First-principles data

compound & symmetry & method & result \\
\hline
Ca$_2$MnN$_3$ & C2/c, no. 15 & r²SCAN & vibrational entropy at 50 K 6.0 J/(mol K); vibrational entropy at 100 K 27.6 J/(mol K); vibrational entropy at 200 K 78.0 J/(mol K); vibrational entropy at 298 K 120.0 J/(mol K); vibrational entropy at 600 K 210.0 J/(mol K); vibrational entropy at 1000 K 283.2 J/(mol K) \\
NiAsP & P2$_1$/c, no. 14 & r²SCAN & energy above the convex hull 17 meV per atom; E$_{coh}$ 3.98 eV per atom; DOS at E$_F$ 0.29 per eV per atom; band value of the electronic specific heat coefficient 2.04 mJ/(mol K²); density 6.08 g cm⁻³ \\
HfTaV$_2$Ge$_2$ & P4mm, no. 99 & PBEsol+DMFT & electronic specific-heat coefficient γ 6.930 mJ/(mol K²) \\
FeSi$_4$P$_4$ & P1, no. 1 & r²SCAN & C$_v$(50 K) 12.6 J/(mol K); C$_v$(100 K) 60.3 J/(mol K); C$_v$(200 K) 141.3 J/(mol K); C$_v$(298 K) 179.1 J/(mol K); C$_v$(600 K) 211.5 J/(mol K); C$_v$(1000 K) 219.6 J/(mol K) \\
BaLaPd4Ge2Si2 & P4/mmm & r²SCAN, harmonic, at constant volume & molar heat capacity at constant volume at 298 K (harmonic, r²SCAN) 238 J/(mol K) \\
MoRu$_2$Ni & P4/mmm, no. 123 & PBEsol+DMFT & electronic specific-heat coefficient γ 7.656 mJ/(mol K²) \\
Mg$_3$InGa & P2$_1$/m, no. 11 & r²SCAN & energy above the convex hull 65 meV per atom; E$_{coh}$ 2.16 eV per atom; DOS at E$_F$ 0.32 per eV per atom; band value of the electronic specific heat coefficient 3.75 mJ/(mol K²); density 4.05 g cm⁻³ \\
Zr$_4$CoNiP$_2$ & Pm, no. 6 & r²SCAN & energy above the convex hull 3 meV per atom; E$_{coh}$ 5.89 eV per atom; DOS at E$_F$ 0.59 per eV per atom; band value of the electronic specific heat coefficient 11.04 mJ/(mol K²); density 6.76 g cm⁻³ \\